DFT results

ZrY2LaO [P4/mmm, no. 123] by r2SCAN meta-GGA → distance to the convex hull 122 meV atom⁻¹, cohesive energy 5.31 eV atom⁻¹, total density of states (TDOS) at EF 0.98 per eV per atom, Sommerfeld parameter γ from the bare DOS at EF 11.50 mJ/(mol K²), volumetric mass density 5.92 g/cm³
IrNi4Fe3 [C2/m, no. 12] by r2SCAN meta-GGA → distance to the convex hull 42 meV atom⁻¹, cohesive energy 5.07 eV atom⁻¹, total density of states (TDOS) at EF 0.53 per eV per atom, Sommerfeld parameter γ from the bare DOS at EF 10.08 mJ/(mol K²), volumetric mass density 10.63 g/cm³, spin-orbit-corrected formation energy per atom -0.107 eV atom⁻¹
NbFe4Pt5 [P4/mmm] by r2SCAN meta-GGA → distance to the convex hull 34 meV atom⁻¹, cohesive energy 5.76 eV atom⁻¹, total density of states (TDOS) at EF 0.62 per eV per atom, Sommerfeld parameter γ from the bare DOS at EF 14.7 mJ/(mol K²), volumetric mass density 14.92 g/cm³, spin-orbit-corrected formation energy per atom -0.397 eV atom⁻¹
FeTiSi2 [Immm, no. 71] by r2SCAN meta-GGA → distance to the convex hull 0.0 meV atom⁻¹, cohesive energy 5.24 eV atom⁻¹, total density of states (TDOS) at EF 0.43 per eV per atom, Sommerfeld parameter γ from the bare DOS at EF 4.04 mJ/(mol K²), volumetric mass density 5.21 g/cm³
SnCuIrMg [F-43m, no. 216] by r2SCAN meta-GGA → distance to the convex hull 106 meV atom⁻¹, cohesive energy 4.20 eV atom⁻¹, total density of states (TDOS) at EF 0.38 per eV per atom, Sommerfeld parameter γ from the bare DOS at EF 3.56 mJ/(mol K²), volumetric mass density 10.46 g/cm³, spin-orbit-corrected formation energy per atom -0.183 eV atom⁻¹
HfGe2 [Fddd, no. 70] by r2SCAN meta-GGA → distance to the convex hull 48 meV atom⁻¹, cohesive energy 5.14 eV atom⁻¹, total density of states (TDOS) at EF 0.32 per eV per atom, Sommerfeld parameter γ from the bare DOS at EF 2.22 mJ/(mol K²), volumetric mass density 10.19 g/cm³, spin-orbit-corrected formation energy per atom -0.431 eV atom⁻¹
Bi5Ba8Sb [I-4, no. 82] by r²SCAN+rVV10 → distance to the convex hull 23 meV atom⁻¹, cohesive energy 3.57 eV atom⁻¹, total density of states (TDOS) at EF 1.05 per eV per atom, Sommerfeld parameter γ from the bare DOS at EF 34.6 mJ/(mol K²), volumetric mass density 6.38 g/cm³, spin-orbit-corrected formation energy per atom -1.212 eV atom⁻¹
W3TaB4 [Pmm2, no. 25] by r2SCAN meta-GGA → distance to the convex hull 11 meV atom⁻¹, cohesive energy 7.58 eV atom⁻¹, total density of states (TDOS) at EF 0.31 per eV per atom, Sommerfeld parameter γ from the bare DOS at EF 5.92 mJ/(mol K²), volumetric mass density 15.26 g/cm³, spin-orbit-corrected formation energy per atom -0.483 eV atom⁻¹